At the vdW-DF level, a selenium-for-phosphorus substitution in rhombohedral La8SbP3Te4 (space group R-3m, no. 166) (1 of 6 replaced) (remark: doubtful: it includes the strain energy of another functional's geometry) shows a ΔE_sub of -0.55 eV. According to DFT (r2SCAN), ilmenite-type LiAsO3 has an elastic constant C15 of -2.4 GPa. At the HSE06 + spin-orbit coupling level, trigonal As2Se3 (space group P-3m1, no. 164) shows an intrinsic Seebeck coefficient at 600 K with DOS scattering of -657 μV K⁻¹ and an intrinsic Seebeck coefficient at 900 K with DOS scattering of -429 μV K⁻¹. According to DFT (r2SCAN), cubic YRh2Zn (space group Fm-3m, no. 225) has a reflectance trough wavelength of 620 nm and a reflectance at the dip minimum of 46 %. According to PBE+D3, NaYbS2 (space group R-3m) has a local spin moment on Yb of 0.52 μ_B. At the DFT (r2SCAN) level, Sr2RhGa6 (space group P-3m1) shows a L* value of 84, a CIE 1976 a* coordinate of 1, a CIELAB b* of 9 and a C*ab of 9. At the r2SCAN+U level, orthorhombic KCo4(PO4)3 (space group Pnnm, no. 58) shows a n(O 2p) per atom summed over filled states of 5.1 and an O 2p-band center vs. VBM (occupied states) of -3.85 eV. At the r2SCAN+rVV10 with HSE06 band edges level, the cubic ZnS(110)/Bi2O2Se(103) heterojunction shows a valence-band edge of ZnS above that of Bi2O2Se of -0.56 eV.